Computed values

Formula, Space group, Functional, Remark, Result
CrNb2CN2, Immm, GGA-PBE, another spin order may be lower, magnetic moment 2.16 μB per formula unit
PrRu2Si2, I4/mmm, r²SCAN, 4f moments left out, magnetic moment 0.00 μB per formula unit
K3PO2S2, Pnma, r2SCAN+rVV10, -, total spin moment 0.00 μB per formula unit
CdZnO2, I-42d, HSE, -, total spin moment 0.00 μB/formula unit
Rb2Zn3PuF12, R-3m, r²SCAN, -, magnetic moment 4.00 μB/formula unit
Mg2BeTeO6, Pnma, r²SCAN, -, net magnetic moment 0.00 μB/formula unit
PbZnF6, R-3, r²SCAN, -, magnetic moment 0.00 μB/formula unit
Pa3IBr7, P3m1, r2SCAN+rVV10, -, total magnetic moment per formula unit 5.00 μB
TlBr, Cmcm, r2SCAN+rVV10, -, total magnetic moment per formula unit 0.00 μB
Ba7Ca2Si12O15(CN2)6N8, P1, PBE0, -, M_tot 0.00 μB per formula unit
TiTa2CrN4, R3m, HSE, another spin order may be lower, total spin moment per formula unit 2.70 μB
CdZn2TeSe2, Cmc2_1, r2SCAN+rVV10, -, net moment per formula unit 0.00 μB
Zn5CN2, P2_1, r2SCAN+rVV10, -, magnetic moment 0.00 μB/formula unit
NiCu3, C2/m, r²SCAN, -, net magnetic moment 0.38 μB/formula unit
CdAlCl4, C2/m, r2SCAN+rVV10, -, magnetic moment per formula unit 0.00 μB
CsGe6Nb24Te24, P-62m, r2SCAN+rVV10, -, magnetic moment 0.00 μB per formula unit
GaAl3N4, R3m, r²SCAN, -, total magnetic moment per formula unit 0.00 μB
LaAsSe, Pnma, GGA-PBE, -, total magnetic moment 0.00 μB/formula unit
Eu4As2O, I4/mmm, r2SCAN+rVV10, -, total magnetic moment 28.0 μB/formula unit
C15 CaPd2, -, r²SCAN, -, magnetic moment per formula unit 0.00 μB
chalcopyrite AgFeSe2, -, LDA, in its own antiferromagnetic order, net moment per formula unit 0.00 μB
Zr2Ge, I4/mcm, LDA, -, total spin moment per formula unit 0.00 μB
Cs3NiH4F, P4/mmm, r2SCAN+rVV10, -, net magnetic moment 0.00 μB per formula unit
CsLiLu2O4, R3m, r²SCAN, -, total magnetic moment per formula unit 0.00 μB
CaCuGeH, P-6m2, GGA-PBE, -, magnetic moment 0.00 μB/formula unit
LN-type ZnSnO3, -, r2SCAN+rVV10, -, total magnetic moment per formula unit 0.00 μB
Ru16GaSi15, Fm-3m, r²SCAN, -, magnetic moment 0.00 μB/formula unit
SrZnIn3, I4mm, r²SCAN, -, magnetic moment 0.00 μB per formula unit
Re4Ir5Zn, P-6m2, GGA-PBE, -, total spin moment 0.00 μB/formula unit
Sr2Ga2TiTa2O10, Imm2, r²SCAN, -, magnetic moment 0.00 μB/formula unit
Sr4V3C3Cl4F4, Cmcm, r²SCAN, -, total magnetic moment 0.00 μB per formula unit
LaCrSe3, R-3, GGA-PBEsol, -, net magnetic moment 0.00 μB/formula unit